Computed values

crystal, symmetry, case, functional, remark, result
Nb2ReSe8Sn, #8, "+2.25% uniaxial strain along [010], other dimensions held", DFT-LDA, -, density of states within about 0.4 eV of the Fermi level 0.431 states/eV per atom
Pd2RhSc, #123, -, DFT (r2SCAN), -, field gradient Vzz (Pd) -6.36 ×10²¹ V/m²; field gradient's asymmetry (Pd) 0.48; quadrupole coupling size (Pd) 102 MHz; highest NQR line (Pd) 29.2 MHz
InS4Sc2 (3 1 0) surface, #227, -, DFT (r2SCAN), -, work function 4.11 eV
MoNiP3W (1 0 0) surface, #12, -, "the study of a molecule's splitting in DFT (r2SCAN, on a path from the gas that only a learned potential relaxed)", on the Ni4P side of (100), barrier to splitting gaseous H2S in r2SCAN 0.00 eV
CaPSc, #139, -, DFT (r2SCAN), -, magnetisation 0.12 T; spin polarisation at Fermi level 45 %
FO12Se4Y3, #173, -, r2SCAN shifted to the HSE06 gap, -, refractive index at 589 nm (across c) 1.80; refractive index at 589 nm (along c) 1.83
Cl2Cs4O, #65, -, r2SCAN+rVV10, -, net moment 0.00 μB per atom
AlF3O3RbTa, #46, -, DFT (r2SCAN), -, energy of formation -3.38 eV per atom
Ba3Sr4Ca, Immm, -, DFT (r2SCAN), -, volume 59.5 Å³ per atom
Cl4KMnRb, #11, -, r2SCAN+U+rVV10, -, electron mass (at 9° from c) 0.69 m_e; electron mass (across that direction) 0.58 m_e
Ag6F5, #12, -, DFT (r2SCAN), -, permittivity at 633 nm (ε1) 3.4; permittivity at 633 nm (ε2) 5.2
La2Zr2O7 (lanthanum zirconium oxide), #227, "neutral O vacancy defect (Vac_O), site 48f at 0.42 0.12 0.12, O-rich", DFT (r2SCAN), -, unrelaxed formation energy 6.93 eV; change of net moment 0.0 μB